CeIrSb (cerium iridium antimonide) in Pnma, No. 62 by DFT-r2SCAN => Vzz at the Sb nucleus 6.60 ×10²¹ V/m², magnitude of the Sb quadrupole coupling constant 86.7 MHz, highest-frequency Sb NQR line 25.9 MHz
Al2Ca2SiO7 (001) in P2_1, No. 4, O termination above CaSiO by DFT-r2SCAN => outward relaxation of surface O atoms relative to the slab center -0.28 Å
Ge2SiO6 in C2/c, No. 15, F at the O position (FO), site 8f at 0.1 0.17 0.16, in the growth that favours it most by r2SCAN with HSE06 band edges => ΔEf(q = +1) with the Fermi energy at the VBM -2.14 eV, ΔEf(q = 0) with the Fermi energy at the VBM 1.46 eV, ΔEf(q = -1) with the Fermi energy at the VBM 5.58 eV
Y2AgF7 (yttrium silver fluoride) in R-3m, No. 166 by DFT-r2SCAN => energy above the convex hull 64 meV/atom, E_coh 5.49 eV per atom, D_calc 4.76 g/cc
intermetallic NbFeRhIr in I-4m2, No. 119 by DFT-r2SCAN => Fe–Rh nearest-neighbor distance 2.71 Å, Nb–Ir nearest-neighbor distance 2.71 Å, Nb–Rh nearest-neighbor distance 2.71 Å
Rb2LiGaCl6 (rubidium lithium gallium chloride) in P-3m1, No. 164 by r2SCAN + spin-orbit coupling => spin-orbit-induced spin splitting in the valence band 0.00 meV, valence-band linear Rashba/Dresselhaus spin-splitting coefficient 0.00 eV Å, CB spin splitting 0.00 meV, linear spin-splitting coefficient of the conduction band 0.00 eV Å
GaAl5As6 in Pmm2, +2.4% biaxial strain in the (001) plane, other dimensions held by HSE06@PBE => calculated band gap 1.96 eV
CrOF in Cmcm, No. 63 by r2SCAN+U+rVV10 shifted to the HSE06 gap => n (E ∥ a, λ = 589 nm) 1.97, index of refraction for b-polarized light (589 nm) 1.73, RI at 589 nm (along c) 1.86